Calculated properties

beta-PbO by r²SCAN+rVV10 → pressure coefficient of the highest-frequency mode -8.5 cm-1/GPa, Grüneisen parameter γi of the highest-wavenumber mode -0.48, minimum mode Grüneisen parameter for frequencies at or above 50 cm-1 -0.48, B 25 GPa; vs lab value: bulk modulus = 22.7 GPa (massicot, single crystal, isothermal, single-crystal XRD compression)
tetragonal AgGa3Sb2Te2 (P-4m2, no. 115), temperature: 900, bands: hse06, doping: 19 by Boltzmann transport at a constant relaxation time (r²SCAN's bands fitted to HSE06's, with spin-orbit coupling) → Seebeck coefficient at 900 K and an electron concentration of 10¹⁹ cm⁻³ in the constant relaxation time approximation -252 uV/K, m*_cond (10¹⁹ electrons/cm³, 900 K) 0.15 mₑ, Nv*K* (n-type, 10¹⁹ cm⁻³, 900 K) 1.9, doping-optimized n-type power factor at 900 K for a 10 fs scattering time 37.8 μW/(cm K²), (S²σ)_max for electron doping along the highest-PF axis (CRTA, τ = 10 fs, T = 900 K) 51.2 μW/(cm K²), n-type power factor anisotropy at 900 K (best-axis peak over worst-axis value at the same doping) 3.8